First-principles data

crystal; symmetry; functional; result; observed
Sc2ON; R-3m; r2SCAN; "rigidity modulus 144 GPa; modulus of elasticity in tension 348 GPa; Poisson's ratio 0.21; ρ 4.46 g/cm^3; bulk modulus −V(∂P/∂V) 199 GPa; universal elastic anisotropy index 0.02"; -
HfTi2Ga; Cmcm; r2SCAN; "rigidity modulus 52.8 GPa; modulus of elasticity in tension 138 GPa; Poisson's ratio 0.31; ρ 7.93 g/cm^3; bulk modulus −V(∂P/∂V) 119 GPa; universal elastic anisotropy index 3.9"; -
Zr6CrSb2; P-62m; r2SCAN; "rigidity modulus 57.6 GPa; modulus of elasticity in tension 146 GPa; Poisson's ratio 0.27; ρ 7.08 g/cm^3; bulk modulus −V(∂P/∂V) 104 GPa; universal elastic anisotropy index 0.32"; -
AuSeBr; Pnma; r2SCAN+rVV10; "rigidity modulus 12.5 GPa; modulus of elasticity in tension 33.0 GPa; Poisson's ratio 0.32; ρ 7.62 g/cm^3; bulk modulus −V(∂P/∂V) 29.9 GPa; universal elastic anisotropy index 0.39"; -
orthorhombic bismuth titanate; Aea2; r2SCAN; "rigidity modulus 39.0 GPa; modulus of elasticity in tension 100 GPa; Poisson's ratio 0.28; ρ 7.80 g/cm^3; bulk modulus −V(∂P/∂V) 75.8 GPa; universal elastic anisotropy index 2.1"; density = 7.85 g/cm³ (orthorhombic)
La5Pb3P; P63/mcm; r2SCAN; "rigidity modulus 30.0 GPa; modulus of elasticity in tension 75.7 GPa; Poisson's ratio 0.26; ρ 7.55 g/cm^3; bulk modulus −V(∂P/∂V) 51.3 GPa; universal elastic anisotropy index 0.37"; -
LaRhAl4; Pmma; r2SCAN; "rigidity modulus 58.3 GPa; modulus of elasticity in tension 145 GPa; Poisson's ratio 0.24; ρ 5.06 g/cm^3; bulk modulus −V(∂P/∂V) 93.4 GPa; universal elastic anisotropy index 0.32"; -
Hf3TlN; Cmcm; r2SCAN; "rigidity modulus 75 GPa; modulus of elasticity in tension 192 GPa"; -